First-principles data

trigonal Cl$_6$KMgPb (space group P$\bar{3}$1c, no. 163) / r2SCAN+rVV10 shifted to the HSE06 gap / calculated onset above band gap 0.06 eV / onset of direct absorption at 10 per μm 0.94 eV / direct absorption at 589 nm 0.91 per μm / efficiency of an ideal solar cell 0.5 μm thick by direct absorption 8.2 %
β-Al$_{0.25}$In$_{0.25}$Ga$_{1.5}$O$_3$/β-Ga$_2$O$_3$, strained to β-Al$_{0.25}$Ga$_{1.75}$O$_3$ (001) / a dielectric-dependent hybrid+SOC (remark: this method failed a lab check: barrier for holes) / hole barrier from the first layer into the second 0.008 eV
rhombohedral GaNTi$_6$ (space group R$\bar{3}$, no. 148) / MACE-MPA-0 (machine-learned potential) / shear modulus (Hill average) 42.54 GPa / Young's modulus (Hill average) 114.3 GPa / elastic constant C11 203.9 GPa / elastic constant C12 93.25 GPa / elastic constant C13 70.60 GPa / elastic constant C33 220.0 GPa
(001) monoclinic Nb$_2$O$_6$Sc surface (space group P2$_1$/c, no. 14), 11.3-Å-thick slab / HSE06 / surface ionization energy 5.52 eV
tetragonal Ba$_5$O$_{12}$SrTe$_2$ (space group I4$_1$/a, no. 88), temperature: 400 / Boltzmann equation in r2SCAN+rVV10 / mean lattice thermal conductivity at 400 K by the Boltzmann equation in r2SCAN 0.66 W/(m K) / lattice thermal conductivity in its worst direction at 400 K by the Boltzmann equation in r2SCAN 0.59 W/(m K) / ratio of the best direction's lattice thermal conductivity to the worst's at 400 K by the Boltzmann equation in r2SCAN 1.17 / mean width of the phonons, as a share of their frequency, at 400 K by the Boltzmann equation in r2SCAN 6.49 % / share of the lattice thermal conductivity that is tunnelling between modes at 400 K by the Boltzmann equation in r2SCAN 72.50 %
cubic FePuRuU (space group F$\bar{4}$3m, no. 216) / r²SCAN / mean Bader charge (U) 0.64 e / mean Bader charge (Pu) 0.27 e / mean Bader charge (Fe) -0.01 e / mean Bader charge (Ru) -0.90 e
thulium oxyorthosilicate (Tm2SiO5) (space group P-1), Cu_i / r2SCAN, against HSE06's band edges (remark: 4f levels left out) / defect's donor level, below the conduction-band bottom 1.49 eV / defect's acceptor level, above the valence-band top 4.90 eV / defect's deepest level, from the nearer band edge 1.82 eV
film of Mo$_2$C(010) (Pbcn) on TiO$_2$(101) (I4$_1$/amd) / r2SCAN+rVV10 / shortest distance across 1.99 Å / interface dipole -0.939 eV
Mo6C5 (space group C2/m) / PBEsol / energy of formation -0.04 eV per atom
triclinic CrF$_2$O$_8$P$_2$V (space group P$\bar{1}$, no. 2), absolute temperature 600 K / r2SCAN+U / median free path (heat carriers) 12 nm / median speed (heat carriers) 3.7 km/s / median lifetime (heat carriers) 3.2 ps
4H-SiC (space group P63mc), O on C's site next to P on C's site / HSE06 / metastable transition level above valence band (+3/+2) 1.42 eV / metastable transition level below conduction band (+3/+2) 1.72 eV / metastable transition level above valence band (+2/+1) 1.09 eV / metastable transition level below conduction band (+2/+1) 2.05 eV
(001) tetragonal AgS$_2$Sc surface (space group I4$_1$/amd, no. 141) / r²SCAN / surface energy 0.45 J/m²
(20$\bar{1}$) monoclinic FeHC$_5$O$_4$ surface (space group C2/m, no. 12), O-terminated, with O and Fe$_2$H$_2$C$_{10}$O$_4$ beneath / r²SCAN / tensile surface stress averaged over directions 0.7 N/m
Ag2Al2TeS3 (space group C2), Te vacancy / r2SCAN with HSE06 band edges / unpaired electrons (charge +2) 0.00 / unpaired electrons (charge 0) 0.00 / unpaired electrons (charge -1) 1 / unpaired electrons (charge -2) 0.00
orthorhombic Al$_5$CuNiSr (space group Imm2, no. 44) / r²SCAN / plasma frequency 5.14 eV / rms Fermi velocity 8.33 ×10⁵ m/s / resistivity times mean free path 16.1 ×10⁻¹⁶ Ω m² / lowest plasma frequency 4.61 eV / highest plasma frequency 5.80 eV / resistivity times mean free path along best axis 13.2 ×10⁻¹⁶ Ω m²
amorphous Al$_{0.5}$B$_{0.5}$O$_{0.6}$N$_{0.6}$ in contact with GaN / r²SCAN (remark: a learned potential made the glass) / insulator density 2.33 g/cm³ / insulator's optical permittivity 2.92
CoAlGe (space group Pnma) / r²SCAN / resistivity times mean free path along worst axis 18.0 ×10⁻¹⁶ Ω m² / spin polarisation of current 14 %
orthorhombic GaO$_4$V (space group Cmcm, no. 63) / MACE-MPA-0 (machine-learned potential) / volume 12.3 Å³ per atom
Mg5Ag4Al (space group P4/mmm) / r²SCAN / colour CIELAB (L*) 93 / colour CIELAB (a*) -1 / colour CIELAB (b*) 0.00 / colour CIELAB (C*) 1
trigonal Cu$_8$NiRu$_3$ (space group P$\bar{3}$m1, no. 164) / PBEsol / lowest optical phonon at the zone centre (negative if imaginary) 105.0 cm⁻¹
Ba2GaTaO6 (space group Fm-3m), neutral O vacancy, O-rich / r²SCAN / unrelaxed formation energy 6.47 eV / change of net moment 0.0 μB
hexagonal C$_2$GaInTi$_4$ (space group P$\bar{6}$m2, no. 187) / r²SCAN / states at the Fermi level 0.30 per eV per atom
rhombohedral AlGeTe$_3$ (space group R$\bar{3}$, no. 148) / r²SCAN / shear modulus 14 GPa / Young's modulus 34 GPa
CrFeRh2 (space group I-4m2) / r²SCAN / net moment 0.24 μB per atom